{"compound": "AlBa₃Ge₃", "space_group": "Imm2, #44", "method": "r²SCAN", "bare conduction-electron plasma energy Ep [eV]": 2.37, "unscreened plasma energy (minimum over polarisation directions) [eV]": 0.85, "first (lowest) plasmon energy [eV]": 10.75, "solar-weighted absorptance of an optically thick sample [%]": 59, "luminous transmittance of a 10 nm thick film [%]": 33, "hyperbolic window width [eV]": 0.04}
{"compound": "NiNbZrP(010)", "space_group": "P2₁/m, #11", "system": "5.3 Å slab", "method": "HSE06", "workfunction [eV]": 3.54}
{"compound": "SnBeAg₂Se₄", "space_group": "I4̄2m, #121", "method": "r²SCAN+rVV10", "hole eff. mass (ab plane) [m0]": 0.66, "effective mass of holes in the c direction [m0]": 0.68}
{"compound": "Ga₄Cu₃Sc₂", "space_group": "Cmce, #64", "method": "r²SCAN", "bare conduction-electron plasma energy Ep [eV]": 3.81, "unscreened plasma energy (minimum over polarisation directions) [eV]": 3.37, "first (lowest) plasmon energy [eV]": 14.48, "plasmonic quality factor −ε1/ε2 at 633 nm": 0.50, "solar-weighted absorptance of an optically thick sample [%]": 37, "luminous transmittance of a 10 nm thick film [%]": 31}
{"compound": "ordered K₀.₅Na₀.₅TlCl₄", "space_group": "I4̄, #82", "method": "DD-r²SCANH", "calculated E_gap [eV]": 4.88}
{"compound": "MgCdTe2", "space_group": "Pm", "method": "r²SCAN+rVV10", "root-mean-square displacement of Mg along one axis at 298 K [Å]": 0.153, "root-mean-square displacement of Cd along one axis at 298 K [Å]": 0.163, "root-mean-square displacement of Te along one axis at 298 K [Å]": 0.146}
{"compound": "Sr3AcRhO6", "space_group": "R-3c", "method": "r²SCAN", "nearest-neighbour bond length d(Rh–O) [Å]": 2.11, "nearest-neighbour bond length d(Ac–O) [Å]": 2.48, "nearest-neighbour bond length d(Sr–O) [Å]": 2.60}
{"compound": "InMg₂CuSe₄", "space_group": "Cm, #8", "system": "holes", "method": "HSE06+SOC", "S at carrier concentration 1e+18 cm⁻³ and T = 600 K [μV/K]": 649, "S at carrier concentration 1e+19 cm⁻³ and T = 600 K [μV/K]": 451, "S at carrier concentration 1e+20 cm⁻³ and T = 600 K [μV/K]": 257, "S at carrier concentration 1e+21 cm⁻³ and T = 600 K [μV/K]": 95}
{"compound": "Pa2C2S", "space_group": "C2/c", "method": "HSE06", "calculated E_gap [eV]": 0.00}
{"compound": "Ba₆NSe₂I₃", "space_group": "C2/m, #12", "method": "r²SCAN+rVV10", "N-site Vzz [×10²¹ V/m²]": 0.72, "quadrupole asymmetry parameter for nitrogen": 0.33, "N NQCC (absolute value) [MHz]": 0.357, "highest ν_NQR(N) [MHz]": 0.297, "Se-site Vzz [×10²¹ V/m²]": 0.90, "quadrupole asymmetry parameter for selenium": 0.13}
{"compound": "ScCsGeBr₆", "space_group": "P312, #149", "method": "r²SCAN+rVV10 shifted to the HSE06 gap", "optical absorption edge at 1 μm⁻¹ (direct transitions only) [eV]": 3.87, "calculated absorption onset relative to the band gap [eV]": 0.02, "optical absorption edge at 10 μm⁻¹ (direct transitions only) [eV]": 3.87, "direct contribution to the absorption coefficient at 589 nm [per μm]": 0.00, "photovoltaic efficiency limit of a 0.5 μm film from direct optical transitions [%]": 0.1}
{"compound": "film of tetragonal GeO₂(101) on GdAlO₃(110), coincidence cell 2", "method": "r²SCAN+rVV10", "interfacial work of separation [J m⁻²]": 2.15, "minimum interfacial distance [Å]": 1.79, "dipole-induced potential shift at the interface [eV]": 1.40}
{"compound": "CdZrF6", "space_group": "Fm-3m", "method": "GW (G₀W₀@r²SCAN)", "calculated Eg^dir [eV]": 10.72, "quasi-particle pole strength at the valence band top": 0.81, "quasiparticle residue at the bottom of the conduction band": 0.88, "calculated band-gap energy (incl. SOC) [eV]": 10.14, "calculated lowest direct energy gap with spin–orbit effects [eV]": 10.71}
{"compound": "Zn₂YSi₂", "space_group": "C2/m, #12", "method": "PBEsol", "bulk modulus B [GPa]": 96}
{"compound": "SnSc₂YC", "space_group": "P4/mmm, #123", "method": "r²SCAN-L", "formation energy from the elements [eV/atom]": -0.81}
{"compound": "NpBe₂KBr₈", "space_group": "R3̄, #148", "method": "r²SCAN+rVV10", "magnetic moment per atom [μB/atom]": 0.33}